Simulation summary

When an oxygen interstitial in intermetallic MnFe7 (space group No. 139) is calculated with r2SCAN meta-GGA, the volume occupied by a single inserted O atom is 9.0 Å3 and the difference in total cell magnetic moment (with minus without one interstitial O atom) is 0.78 μ_B.